DFT results

RaLa₂ZnO₅ in #140
functional: r2SCAN
convex hull distance ΔE_hull: 0.0 meV/atom
energy of cohesion: 5.81 eV/atom
density: 7.64 g/cm³
spin-orbit-corrected formation energy per atom: -3.030 eV/atom

TiGe3O8 in P2/m
functional: r2SCAN+rVV10
V/N: 9.5 Å3/atom

beta-V₂O(PO₄) in #141, (101) face, top layer O, then O and 3 V and, on the other side, top layer 3 O, then P
functional: r2SCAN
mean E_surf: 1.75 J m-2
mean tensile surface stress τ (in-plane average): 1.5 N/m

HfTiCrIr in #139
functional: PBEsol+DMFT
maximum long-time d-shell magnetic moment in the paramagnetic phase: 0.738 Bohr magnetons
maximum short-time (τ = 0) d-shell moment: 2.131 Bohr magnetons
quasiparticle mass enhancement: 1.470